| Compound | Symmetry | Case | Method | Highest spin magnetic moment among all atomic sites [Bohr magnetons] |
|---|---|---|---|---|
| V3ReS6Se2 | #44 | - | r2SCAN+D3(BJ) | 1.078 |
| Sr2Fe2OSe2F2 (100) surface | #139 | 4.0 Å slab | PBEsol | 3.194 |
| KNa2P | #59 | neutral F_{i}, supercell size: 32 atoms | r²SCAN | 0.136 |
| Hf2SnV2Se10 | #164 | - | HSEsol | 1.432 |